r²SCAN+rVV10 with HSE06 band edges gives Fm-3m K2S(111) on Fm-3m MnS(100) an Ev(film) - Ev(substrate) of 1.22 eV and an Ec(film) - Ec(substrate) of 1.76 eV.
r²SCAN+rVV10 with HSE06 band edges predicts that Pnma Ca2Si(100) on I-42d CuBS2(103) has an Ev(film) - Ev(substrate) of 1.92 eV and an Ec(film) - Ec(substrate) of -0.143 eV.